DFT results

Compound, Space group, Functional, Result
NbNiAs, "Pnma, orthorhombic", HSE06+SOC, "thermoelectric power of the undoped crystal parallel to the a axis at room temperature 6 μV/K; thermoelectric power of the undoped crystal parallel to the a axis at 600 K 3 μV/K; thermoelectric power of the undoped crystal parallel to the a axis at 900 K -1 μV/K; thermopower S (undoped, b direction, 300 K) 2 μV/K; thermopower S (undoped, b direction, 600 K) -8 μV/K; thermopower S (undoped, b direction, 900 K) -16 μV/K"
KCuNiF₆, "Ima2, orthorhombic", r²SCAN+U shifted to the HSE06 gap, refractive index extrapolated to infinite wavelength 1.76; high-frequency dielectric constant 3.11; real refractive index (589 nm) 2.14; Δn (long-wavelength limit) 0.031; birefringence at 589 nm 0.239; lowest photon energy with direct absorption coefficient α_dir ≥ 1 μm⁻¹ 1.96 eV
YAgF4, P4/mmm, r2SCAN, electron effective mass 0.58 m_e
Ca₃AlSb₃, "Pnma, orthorhombic", r2SCAN, E_f -1.02 eV/atom